compound, symmetry, theory, volume-normalized absorption cross section of a small nanosphere in water (400–700 nm) [μm²/μm³], volume-normalized absorption cross section of a small nanosphere in water (700–1350 nm) [μm²/μm³]
LiSn2Br6, Pnnm, r2SCAN+rVV10, 2.6, 2.8
AsCNbTi, P-6m2, DFT-r2SCAN, 13, 4.1
CV3Zr, Pnma, DFT-r2SCAN, 11, 4.6
Ca5GePt2, I4/mcm, DFT-r2SCAN, 24, 7.9
Ba6Bi2FN, Fm-3m, r2SCAN+rVV10, 8.6, 19
Sr2Au4In3Al, P-4m2, DFT-r2SCAN, 26, 4.9
Al3Rh4Zr, R-3m, DFT-r2SCAN, 14, 6.3
La3Zn9Ga2, Immm, DFT-r2SCAN, 16, 4.2